r²SCAN gives Ba<sub>2</sub>ZrNbO<sub>6</sub> [No. 166] a unit-cell volume (hexagonal axes) of 899.4 Å³, a number of atoms in the cell of 60 and a volume per atom of 14.99 Å³.

revPBE predicts that HfSc3N4 [Pm-3m] has a volume of the unit cell (Z = 1) of 93.23 Å³.

r²SCAN gives K2AgVSe4 [Fddd] a cell volume V of 1865 Å³ and a number of atoms in the cell of 64.

r²SCAN gives Cs<sub>3</sub>Ir<sub>8</sub>O<sub>16</sub> [No. 12] a cell volume V of 940.7 Å³ and a number of atoms in the cell of 54.